| formula | space group | system | theory | result |
|---|---|---|---|---|
| ScGa2 | Imma | - | r²SCAN | mean phonon frequency (Sc) 188 cm-1; mean phonon frequency (Ga) 151 cm-1 |
| tetragonal Sc₂MgPd | P4/mmm | - | r²SCAN | permittivity at 633 nm (ε1) -3.2; permittivity at 633 nm (ε2) 14 |
| SnNb2O6 | C2/c | -3.6% uniaxial strain along [100] | PET-MAD-S 1.6 (machine-learned potential) | energy relative to the unstrained cell 6.726 meV/atom; uniaxial stress, positive in tension -4.589 GPa |
| cubic Sr₃Cu₄Sn₄ | I4̄3m | - | r²SCAN | energy of formation -0.3 eV/atom |
| tetragonal MgAg₄Zn₅ | P4/mmm | - | r²SCAN | states at the Fermi level 0.23 per eV per atom |
| triclinic Fr₃CoF₆ | P1̄ | - | r2SCAN+U | energy above hull 0.0 meV/atom; density 6.35 g/cm³; formation energy with spin-orbit coupling -2.672 eV/atom |
| K2NiF4-type calcium orthosilicate | - | - | r²SCAN | bulk over shear modulus 1.54; longitudinal sound speed 9.12 km/s; transverse sound speed 5.38 km/s; mean sound speed 5.96 km/s; Debye temperature 809 K; minimum lattice thermal conductivity 2.3 W/(m K) |
| monoclinic Sr₂SiCN₄ | C2/m | - | GGA-PBEsol | shortest distance from C to its first shell of neighbours 1.241 Å; longest distance from C to its first shell of neighbours 1.241 Å |
| tetragonal AgCuCdSiSe₄ | I4̄ | ε_[110] = +1.2%, uniaxial | HSE | lattice constant c 11.34 Å; density 5.356 g/cm³; mean distance to the nearest neighbour 2.407 Å; shortest distance from Cu to its first shell of neighbours 2.444 Å; longest distance from Cu to its first shell of neighbours 2.445 Å; mean transverse strain -0.401 % |
| Ba2Ca2Sb2F | I4/mmm | - | r2SCAN+rVV10 | field gradient Vzz (F) -1.68 ×10²¹ V/m²; field gradient's asymmetry (F) 0.00 |
| tetragonal BaZn₂Ge₂ | I4/mmm | - | HISS+SOC | density of states within about 0.2 eV of the Fermi level 0.110 states/eV per atom |
| rock-salt strontium monoxide (100) surface | - | - | r2SCAN+rVV10 | surface energy 0.8 J/m2 |
| oP10-chromium tetraboride | - | - | r²SCAN | superconducting temperature at other mu star (0.10) 0.00 K; superconducting temperature at other mu star (0.16) 0.00 K |
| tetragonal Ta₄MnCo | I422 | - | r²SCAN | sizes of spin moments (with spin-orbit coupling, Mn) 2.17 μB; sizes of spin moments (with spin-orbit coupling, Co) 0.57 μB; net spin moment (with spin-orbit coupling) 2.06 μB per formula unit |
| rhombohedral Ni₃Mn₃S₈ | R3̄m | - | r²SCAN | electrons per atom (filled shells, Ni 3d) 8.6; band centre from the Fermi level (filled shells, Ni 3d) -2.29 eV; electrons per atom (filled shells, Mn 3d) 5.3; band centre from the Fermi level (filled shells, Mn 3d) -3.67 eV; electrons per atom (filled shells, S 3p) 4.7; band centre from the Fermi level (filled shells, S 3p) -4.18 eV |
| BaCaRh4In2 | P2/m | - | GGA-PBEsol | energy of formation -0.3 eV/atom |